Calculated properties

r2SCAN+U+rVV10 run on Na₂Ni(C₅O₅)₂·6H₂O (space group No. 2) finished: magnetic moment = 2.00 μB per formula unit
r2SCAN meta-GGA run on CoNiAs₂ (space group No. 164) finished: magnetic moment = 0.00 μB per formula unit
r2SCAN meta-GGA run on KBeH3 (space group Immm) finished: magnetic moment = 0.00 μB per formula unit
r2SCAN meta-GGA run on Ba₄AgAsTe₂ (space group No. 139) finished: magnetic moment = 0.00 μB per formula unit